First-principles data

| crystal | symmetry | method | remark | result |
|---|---|---|---|---|
| U | Im-3m | vdW-DF2 | - | volume of the unit cell 48.02 Å³; number of atoms in the cell 2 |
| Ti4CoNi3Si4 | Pm | PBEsol | - | volume of the conventional unit cell (Z = 1) 153.1 Å³ |
| CdCl2 | R-3m, no. 166 | MACE-MPA-0+D3(BJ) (machine-learned potential) | - | unit-cell volume (hexagonal axes, Z = 3) 222.7 Å³ |
| Al7GaLa2 | P4mm, no. 99 | r2SCAN | - | unit cell volume 209.5 Å³; number of atoms in the cell 10 |
| Zn3STe2 | P-3m1, no. 164 | PET-OMAD-S (machine-learned potential) | - | cell volume V (Z = 1) 121.5 Å³ |
| In3GaN4 | P-43m | PBEsol | - | conventional cell volume 115.1 Å³; number of formula units Z 1 |
| Sn3PbTe4 | Pm-3m | r2SCAN+rVV10 | - | cell volume V 258.9 Å³; number of atoms in the cell 8 |
| ScAu2Zn2Ga | P-3m1 | PBEsol | - | unit-cell volume 99.36 Å³; number of atoms in the cell 6 |
| V2Re7 | P-3m1 | HSE06 | - | volume of the conventional unit cell 128.5 Å³; number of formula units Z 1 |
| GeSnSeTe | R3m, no. 160 | WC | - | unit cell volume (hexagonal axes) 327.1 Å³; number of formula units Z 3 |
| SrPb2Bi | P4/mmm | r2SCAN+rVV10 | - | unit cell volume 124.8 Å³; number of atoms in the cell 4 |
| AuCu3-type Pb3La | - | AM05 | - | conventional cell volume 119.1 Å³; number of formula units Z 1 |
| GaK3Te3 | P2_1/c, no. 14 | r2SCAN | - | conventional cell volume 1098 Å³; number of atoms in the cell 28 |
| Al2InSc2N5 | R-3m, no. 166 | PBE | - | unit cell volume (hexagonal axes) 317.9 Å³; number of formula units Z 3; volume per atom 10.60 Å³ |
| C16H10HgN4S4 | C2, no. 5 | r2SCAN+rVV10 | - | conventional cell volume 849.1 Å³; number of formula units Z 2; volume per atom 12.13 Å³ |
| RhMn3Ge4 | R3, no. 146 | r2SCAN | - | volume of the unit cell (hexagonal axes, 24 atoms) 343.0 Å³ |
| rhombohedral Sb | - | r2SCAN | - | unit cell volume (hexagonal axes, 6 atoms) 189.0 Å³; volume per atom 31.50 Å³ |
| Ca3P2O8 | C2/m, no. 12 | PBEsol | doubtful: it relaxed to a cell whose proportions differ from the given one's by over 8% | unit-cell volume 293.5 Å³; number of atoms in the cell 26 |
| CoF3 | R-3c, no. 167 | r2SCAN | - | cell volume V (hexagonal axes, 24 atoms) 288.7 Å³ |
| Zn7MgS6O2 | P3m1, no. 156 | SevenNet-l3i5 (machine-learned potential) | - | unit cell volume 291.4 Å³; number of atoms in the cell 16 |
| Ga2In2Se3Te | Pm, no. 6 | r2SCAN+D3(BJ)-ATM | - | unit cell volume 459.3 Å³; number of atoms in the cell 16 |
| USi2 | P6/mmm, no. 191 | PBEsol | doubtful: the cell's symmetry or starting geometry may have kept it from a lower structure | unit cell volume (3 atoms) 47.62 Å³ |
| MnV3Ta2 | R-3m, no. 166 | HISS | - | volume of the conventional unit cell (hexagonal axes, Z = 3) 255.4 Å³ |
| Bi4Pd3Ce3 | I-43d, no. 220 | RPBE | - | volume of the conventional unit cell (40 atoms) 1050 Å³ |
| AlB5N6 | P31m, no. 157 | PBE | - | unit-cell volume (12 atoms) 79.71 Å³ |
| Na3Mg4Y | P4/mmm | SevenNet-l3i5 (machine-learned potential) | - | volume of the unit cell (8 atoms) 227.5 Å³; volume per atom 28.43 Å³ |
| Ga2AsSb | P3m1, no. 156 | WC | - | volume of the unit cell 104.6 Å³; number of formula units Z 1; volume per atom 26.16 Å³ |
| Mg2CdIn6Ge3P12 | I222 | r2SCAN | - | conventional cell volume (Z = 2) 1150 Å³; volume per atom 23.95 Å³ |
| Ba4CdSb3O12 | Im-3m | PBEsol | - | cell volume 581.6 Å³; number of formula units Z 2 |
| SrBaCl4 | R-3m, no. 166 | vdW-DF3-opt1 | - | cell volume V (hexagonal axes, 18 atoms) 532.2 Å³ |
| P | C2/m, no. 12 | r2SCAN+rVV10 | - | unit cell volume (16 atoms) 413.9 Å³ |
| ZrNb2N3 | P-6m2 | BLYP | - | conventional cell volume (12 atoms) 138.9 Å³; volume per atom 11.57 Å³ |